First-principles data

Compound; Space group; Functional; Result
Ga2InP3; #156; GGA-PBEsol; "volume of the unit cell 131.1 Å³; number of atoms in the cell 6; volume per atom 21.84 Å³"
Co2Cu; #164; PET-OMat-S (machine-learned potential); volume of the unit cell (3 atoms) 33.51 Å³
FeCo3Ge; R-3m; r²SCAN; "volume of the unit cell (hexagonal axes) 341.4 Å³; number of formula units Z 6"
InGaSnO5; #10; PET-MAD-S 1.6 (machine-learned potential); volume of the unit cell (32 atoms) 410.5 Å³
Au7In6Sb2; #164; PET-OMAD-S (machine-learned potential); volume of the unit cell (Z = 1) 337.9 Å³
W3MoS7Se; #156; PBE+D3(BJ); "volume of the unit cell 212.0 Å³; number of atoms in the cell 12"
La3Ag3Bi4; I-43d; GGA-PBE; "volume of the unit cell 1144 Å³; number of atoms in the cell 40"
Ti6Sn2B; #225; r²SCAN; volume of the unit cell (Z = 4) 606.2 Å³
Co2CuAl2; #160; PET-OMat-S (machine-learned potential); "volume of the unit cell (hexagonal axes) 192.4 Å³; number of formula units Z 3; volume per atom 12.83 Å³"
LiCmTi2O6; #26; r²SCAN; "volume of the unit cell 223.6 Å³; number of atoms in the cell 20"
NbWB2; #38; r²SCAN; "volume of the unit cell 86.67 Å³; number of formula units Z 2"
LiAu8; #139; r²SCAN; volume of the unit cell (Z = 2) 306.5 Å³
RbNa2YI6; C2; r2SCAN+rVV10; "volume of the unit cell 815.0 Å³; number of formula units Z 2; volume per atom 40.75 Å³"
Ca12Al14O33; #82; revPBE; "volume of the unit cell 1802 Å³; number of formula units Z 2"
ZrTaV4; #8; PET-OMAD-S (machine-learned potential); "volume of the unit cell 731.7 Å³; number of atoms in the cell 48"
LaPdNiP2; #119; MACE-MPA-0 (machine-learned potential); volume of the unit cell (Z = 2) 165.3 Å³